Simulation summary

Within DFT (r2SCAN), Pt3Sn4 in C2/m is found to have a Fermi-level DOS projected onto Pt 5d orbitals (per eV per Pt atom) of 0.20, a Fermi-level DOS projected onto Sn 5s orbitals (per eV per Sn atom) of 0.055 and a Fermi-level DOS projected onto Sn 5p orbitals (per eV per Sn atom) of 0.28.